Task: estimate the DFT-r2SCAN result for ordered Sn0.25Ge0.75 (P-4m2, tetragonal).
Answer: heat capacity at constant pressure at 300 K 23.6 J/(mol K) and specific heat at 300 K 0.280 J/(g K)

Task: estimate the DFT-r2SCAN result for Zr3Fe8Al (R3m, rhombohedral).
Answer: energy above hull 13 meV/atom, cohesive energy 5.03 eV/atom, states at Fermi level 0.47 per eV per atom, unenhanced Sommerfeld coefficient 13.3 mJ/(mol K²) and density 7.23 g/cm³

Task: estimate the DFT-r2SCAN result for melt-quenched amorphous Si0.56W0.44 (remark: a learned potential made the glass).
Answer: vibrational entropy at 300 K 3.37 k_B per atom and zero-point energy 43.5 meV/atom

Q: What does DFT-r2SCAN give for CoRh5Ga6 (Immm, orthorhombic)?
A: The energy above hull is 7 meV/atom, the cohesive energy is 4.71 eV/atom, the states at Fermi level is 0.34 per eV per atom, the unenhanced Sommerfeld coefficient is 9.7 mJ/(mol K²) and the density is 10.31 g/cm³.

Task: estimate the PBEsol+DMFT result for YFeSi2 (C2/m, monoclinic).
Answer: electronic heat capacity coefficient γ 10.600 mJ/(mol K²)

Task: estimate the r²SCAN+D4, harmonic result for AsSeS (P2_1/c, monoclinic).
Answer: ratio of the lowest phonon gap's upper edge to its lower (1 if there is no gap) by r2SCAN 1.21, zero-point energy by r2SCAN 32.2 meV per atom and vibrational entropy at 298 K by r2SCAN 108.6 J/(mol K)

Q: What does PBEsol+DMFT give for D019 WCo3 (P6_3/mmc, hexagonal) (under biaxial strain of +1.2% in the (0001) plane)?
A: The electronic heat capacity coefficient γ is 16.356 mJ/(mol K²).

Q: What does PBEsol+DMFT give for MgLaFe2Sb2 (P-3m1)?
A: The electronic heat capacity coefficient γ is 37.644 mJ/(mol K²).